DFT results

At the r²SCAN+rVV10 with HSE06 band edges level, orthorhombic Bi2TeO6(010)/cubic AlP(110), lattice match 2 shows a VBO (Bi2TeO6 − AlP) of -1.43 eV and a CBO (Bi2TeO6 − AlP) of -0.733 eV.
At the r²SCAN+rVV10 with HSE06 band edges level, orthorhombic SrSnO3(001)/rhombohedral BaTiO3(11-20) shows a VBO (SrSnO3 − BaTiO3) of -0.112 eV and a CBO (SrSnO3 − BaTiO3) of -0.205 eV.
According to r²SCAN+rVV10, I-42d ZnSiAs2(110) on F-43m CuBr(110) (remark: this method missed its lab check) has a VBO (ZnSiAs2 − CuBr) of -0.24 eV and a CBO (ZnSiAs2 − CuBr) of 0.22 eV.
At the r²SCAN+rVV10 with HSE06 band edges level, cubic Mg2Si(110)/tetragonal CuInS2(110) shows a VBO (Mg2Si − CuInS2) of 0.852 eV and a CBO (Mg2Si − CuInS2) of 0.202 eV.
According to r²SCAN+rVV10 with dielectric-dependent hybrid r²SCAN band edges, tetragonal ZnGeP2(110)/tetragonal CuGaS2(110) (remark: not checked against measurements) has a VBO (ZnGeP2 − CuGaS2) of 0.33 eV and a CBO (ZnGeP2 − CuGaS2) of -0.08 eV.
At the r²SCAN+rVV10 level, tetragonal Ga2AsP(100) [zincblende (110)]/tetragonal ZnGeAs2(110) (remark: not checked against measurements) shows a VBO (Ga2AsP − ZnGeAs2) of -0.26 eV and a CBO (Ga2AsP − ZnGeAs2) of 0.53 eV.
At the r²SCAN+rVV10 with HSE06 band edges level, monoclinic NiWO4(010)/rhombohedral MnTiO3(0001) shows a VBO (NiWO4 − MnTiO3) of -1.46 eV and a CBO (NiWO4 − MnTiO3) of -0.93 eV.
According to r²SCAN+rVV10 with HSE06 band edges, tetragonal Nd2O2Te(103)/cubic PbF2(110) (remark: 4f levels left out) has a VBO (Nd2O2Te − PbF2) of 3.40 eV.
At the r²SCAN+rVV10 with HSE06 band edges level, P63mc ZnO(10-10) on Pnma NdBO3(101) (remark: 4f levels left out) shows a VBO (ZnO − NdBO3) of 0.390 eV and a CBO (ZnO − NdBO3) of -3.51 eV.
At the r²SCAN+rVV10 with HSE06 band edges level, Fm-3m KF(100) on Fm-3m LiBr(100) shows a VBO (KF − LiBr) of -2.42 eV and a CBO (KF − LiBr) of -0.155 eV.
At the r²SCAN+rVV10 with HSE06 band edges level, tetragonal InGaAs2(100) [zincblende (110)]/trigonal Mg3Nb6O11(01-12) shows a VBO (InGaAs2 − Mg3Nb6O11) of -0.0296 eV and a CBO (InGaAs2 − Mg3Nb6O11) of -0.652 eV.
At the r²SCAN+rVV10 with HSE06 band edges level, hexagonal CaIn2P2(0001)/cubic Rb2Te(111) shows a VBO (CaIn2P2 − Rb2Te) of 2.52 eV and a CBO (CaIn2P2 − Rb2Te) of 1.15 eV.
At the r²SCAN+rVV10 with HSE06 band edges level, R-3m RbNdS2(0001) on Pmn21 Cu2ZnSiS4(010) (remark: 4f levels left out) shows a VBO (RbNdS2 − Cu2ZnSiS4) of 2.43 eV and a CBO (RbNdS2 − Cu2ZnSiS4) of 2.81 eV.
At the r²SCAN+rVV10 with dielectric-dependent hybrid r²SCAN band edges level, cubic GaAs(110)/cubic InP(110) shows a VBO (GaAs − InP) of 0.38 eV.
At the r²SCAN+rVV10 with dielectric-dependent hybrid r²SCAN band edges level, I-42d ZnSnSb2(100) on F-43m InAs(100), fit 3 (remark: not checked against measurements) shows a VBO (ZnSnSb2 − InAs) of 0.62 eV and a CBO (ZnSnSb2 − InAs) of 0.66 eV.
According to r²SCAN+rVV10 with HSE06 band edges, tetragonal MgSiAs2(101)/cubic ZnSe(110) has a VBO (MgSiAs2 − ZnSe) of 1.01 eV and a CBO (MgSiAs2 − ZnSe) of 0.43 eV.